Q: What does RPBE give for SrAl4 in I4/mmm, tetragonal?
A: The volume of the conventional unit cell is 227.1 Å³ and the number of atoms in the cell is 10.

Task: estimate the DFT (r2SCAN) result for ZrAl3-type MgPd3.
Answer: volume of the conventional unit cell (16 atoms) 243.0 Å³ and volume per atom 15.19 Å³

Q: What does hybrid DFT (HSE06) give for AuAg4Zn4 in I4/mmm, tetragonal?
A: The volume of the conventional unit cell is 293.2 Å³ and the number of atoms in the cell is 18.

Task: estimate the DFT (r2SCAN) result for LaSc3O6 in P21/c.
Answer: volume of the conventional unit cell 1030 Å³ and number of atoms in the cell 80

Q: What does PET-MAD-S 1.6 (machine-learned potential) give for CdHgTe2 in P-4m2?
A: The volume of the conventional unit cell is 141.4 Å³ and the number of atoms in the cell is 4.

Task: estimate the rSCAN result for Li5TaO5 in C2/m.
Answer: volume of the conventional unit cell 212.6 Å³ and number of atoms in the cell 22

Q: What does DFT (r2SCAN) give for SrMg3In in I4/mmm?
A: The volume of the conventional unit cell (Z = 4) is 552.2 Å³ and the volume per atom is 27.61 Å³.

Q: What does DFT (r2SCAN) give for Y4CoSi2 in Pm?
A: The volume of the conventional unit cell is 484.7 Å³ and the number of atoms in the cell is 21.

Q: What does DFT (PBEsol) give for Cd3Mg3SeTe5 in Cm, monoclinic?
A: The volume of the conventional unit cell (24 atoms) is 780.3 Å³ and the volume per atom is 32.51 Å³.

Task: estimate the DFT (r2SCAN) result for MgPuF6 in Fm-3m, cubic.
Answer: volume of the conventional unit cell (32 atoms) 568.0 Å³

Task: estimate the DFT (r2SCAN) result for Sc2MnC2 in C2/m, monoclinic.
Answer: volume of the conventional unit cell (Z = 4) 272.8 Å³

Q: What does DFT (r2SCAN) give for Sc4IrAg3 in R-3m?
A: The volume of the conventional unit cell (hexagonal axes, 24 atoms) is 455.5 Å³.

Task: estimate the SCAN result for TaW2 in I4/mmm, tetragonal.
Answer: volume of the conventional unit cell (6 atoms) 96.39 Å³

Task: estimate the optB88-vdW result for ordered CdSe0.75Te0.25 in Cm, monoclinic.
Answer: volume of the conventional unit cell 507.5 Å³ and number of atoms in the cell 16

Q: What does optPBE-vdW give for CsK2Au3Bi2 in R-3m, rhombohedral?
A: The volume of the conventional unit cell (hexagonal axes, 24 atoms) is 817.8 Å³.

Task: estimate the DFT (PBE) result for GePN3 in Amm2, orthorhombic.
Answer: volume of the conventional unit cell 121.1 Å³ and number of formula units Z 2